First-principles data

Crystal	Space group	Functional	Remark	Total magnetic moment per formula unit [μB]
ZrIrP	P-62m	DFT-r2SCAN	-	0.13
Pt8NiAg	P2/m	PBEsol+SOC	another spin order may be lower	1.11
Ni3PtPd2	R-3m	LDA (VWN)	another spin order may be lower	3.06
GaCuDy2	P4/mmm	DFT-PBEsol	not the ground state	9.43
BiCa2H	P4/nmm	DFT-HSE06	-	0.00
Sn2Mn3Sc3	P-6m2	DFT-PBEsol	another spin order may be lower	8.37
PtCo2Fe3	P4/mmm	DFT-PBEsol	another spin order may be lower	11.66
Nb5In4CuO20	P2/c	DFT-r2SCAN	-	0.00